Calculated properties

1. TiGe in P4/mmm: hybrid DFT (HSE06) volume 15.5 Å³/atom